Computed values

the Fe3Bi–a-Al2O3 interface was studied in r2SCAN meta-GGA (remark: a learned potential made the glass), where its work function of the parted electrode equals 4.13 eV and its unrelaxed work of separation equals 0.230 J/m².
the NbSc–a-Al2O3 interface was studied in r2SCAN meta-GGA (remark: a learned potential made the glass), where its work function of the parted electrode equals 3.049 eV and its unrelaxed work of separation equals 3.936 J/m².